Computed values

monoclinic AgBi2S3Cl (space group P21/m) by r2SCAN => first-order pressure coefficient of the electronic gap -10.5 meV/GPa, calculated change in band gap per unit volumetric strain 0.53 eV, calculated rate of change of the minimum vertical gap with the natural logarithm of volume -0.41 eV, bulk modulus 50.3 GPa
hexagonal Ra2Zn2Sb2O (space group P63/mmc) by r²SCAN+rVV10 => hull distance 0.0 meV per atom, E_coh per atom 3.42 eV/atom, calculated density 7.24 g/cc, formation energy E_f calculated with spin–orbit coupling (SOC) -1.253 eV/atom
tetragonal Cs2AgUBr6 (space group I4/m) by r²SCAN+rVV10 (remark: the magnetic order is undecided) => largest local moment 2.76 μB, μ_0M 0.10 T, energy of the lowest non-ferromagnetic order relative to the ferromagnetic state 0.0 meV per magnetic atom
tetragonal PbAlF5 (space group I4/m) by r2SCAN => fluorine 2p occupation number per atom 5.7, centre of gravity of the occupied F 2p states with respect to the top of the valence band -2.43 eV
triclinic Ni3Pt2 (space group P-1) by r2SCAN => Fermi-level density of states g(E_F) in the presence of SOC 0.95 per eV per atom, atomisation energy per atom including spin-orbit effects 4.87 eV/atom
Ti3SiCN (space group P-3m1) by r2SCAN => ε_2 at 0.5 eV excluding the intraband (Drude) term 58, ε_2 at 0.75 eV excluding the intraband (Drude) term 50, ε_2 at 1 eV excluding the intraband (Drude) term 51, ε_2 at 1.25 eV excluding the intraband (Drude) term 41, ε_2 at 1.5 eV excluding the intraband (Drude) term 31, ε_2 at 2 eV excluding the intraband (Drude) term 19
rhombohedral Y8P3NSe4 (space group R-3m) by r2SCAN => atomic volume 22.4 Å³/atom
tetragonal Y2MgInN (space group P4/mmm) by r2SCAN => V_zz at the In nucleus -2.99 ×10²¹ V/m², asymmetry parameter of the electric field gradient at In 0.00, In quadrupolar coupling magnitude 55.8 MHz, frequency of the uppermost In NQR line 9.30 MHz, V_zz at the N nucleus 2.81 ×10²¹ V/m², asymmetry parameter of the electric field gradient at N 0.00
khatyrkite (copper dialuminide), neutral Cu vacancy (VCu), Cu-rich conditions by r2SCAN => energy of formation with atoms fixed at their unrelaxed positions 1.27 eV, ΔM_tot 0.0 μB
orthorhombic LaRuZn2 (space group Pnma) by r2SCAN => electronic density of states at the Fermi level N(E_F) 0.63 per eV per atom
InSe (space group C2/m), -0.75% biaxial strain in the (100) plane by PET-MAD-S 1.6+D3(BJ) (machine-learned potential) (remark: doubtful: it relaxed to a cell whose proportions differ from the given one's by over 8%) => strain energy per atom 0.602 meV per atom, direction-averaged in-plane stress σ_ip (positive for tension) -0.453 GPa
trigonal Ba3GaSn2O9 (space group P-3m1) by r2SCAN => ρλ product along the least favorable axis 66.4 ×10⁻¹⁶ Ω m², spin polarization of the current -100 %
CaRu2Al10 (space group Cmcm), (110) surface, ending in 3 Al over 2 Al by r2SCAN => work function 3.99 eV
triclinic C11H16O5 (space group P-1) by r²SCAN+rVV10 => hole effective mass at 2° from the a axis 4.9 mₑ
Ti6PtPd (space group Pm-3) by r2SCAN => λ_ep 0.699, electron mean free path λ (300 K) 1.572 nm
cubic lutetium stannate (Lu2Sn2O7) (space group Fd-3m), Sb-on-Sn substitution (SbSn), at the allowed chemical potentials that minimize its formation energy by r²SCAN with HSE06 band edges => formation energy (E_F = E_g/2) -0.97 eV
orthorhombic Yb2In (space group Pnma) by r2SCAN => ρλ product along the least favorable axis 39.5 ×10⁻¹⁶ Ω m²
monoclinic CaSn5Se6 (space group C2/m) by r²SCAN+rVV10 => G-modulus 30.8 GPa, elastic modulus 77.7 GPa, Poisson's ratio (μ) 0.26, calculated density 5.69 g/cc, bulk modulus 54.4 GPa, universal elastic anisotropy index 2.1
orthorhombic lithium niobate (LiNbO3) (space group Amm2) by r²SCAN shifted to the HSE06 gap => direct-transition absorption onset at α = 1 × 10⁴ cm⁻¹ 4.16 eV, calculated energy difference ΔE (absorption onset minus band gap) 0.67 eV, direct-transition absorption onset at α = 10 × 10⁴ cm⁻¹ 5.03 eV, absorption coefficient at 589 nm from direct transitions 0.00 per μm, ideal solar conversion efficiency of a 0.5 micron thick PV cell without phonon-assisted absorption 0.0 %
orthorhombic ScInS3 (space group Cmc21), Sc vacancy (VSc), at the allowed chemical potentials that minimize its formation energy by r²SCAN+rVV10 with HSE06 band edges (remark: further charges may be stable) => formation energy at the VBM for charge state +3 1.91 eV, formation energy at the VBM for charge state +1 1.92 eV, formation energy at the VBM for charge state 0 2.83 eV, formation energy at the VBM for charge state -1 3.42 eV, formation energy at the VBM for charge state -2 4.61 eV, formation energy at the VBM for charge state -3 5.88 eV
Cu12ZnGe3 (space group P4/mmm) by r2SCAN => germanium 4p occupation number per atom 3.4, occupied Ge 4p band centre relative to E_F -4.29 eV
cubic MnGe4 (space group Im-3m) by HSE06 => density of states within about 0.2 eV of the Fermi energy 0.334 states/eV per atom, spin polarization near the Fermi level 20.18 %, highest spin moment of any atom 3.651 μB
D022 NbAl3 (space group I4/mmm), holes by HSE06 + spin-orbit coupling => Seebeck coefficient (1e+18 cm⁻³ doping, 900 K) 15 uV/K, Seebeck coefficient (1e+19 cm⁻³ doping, 900 K) 16 uV/K, Seebeck coefficient (1e+20 cm⁻³ doping, 900 K) 20 uV/K, Seebeck coefficient (1e+21 cm⁻³ doping, 900 K) 51 uV/K
orthorhombic HfPdAu (space group Cmmm) by r2SCAN => volume-specific absorption cross-section σ_abs/V of a small sphere in H₂O (400–700 nm) 8.6 μm²/μm³, volume-specific absorption cross-section σ_abs/V of a small sphere in H₂O (700–1350 nm) 8.0 μm²/μm³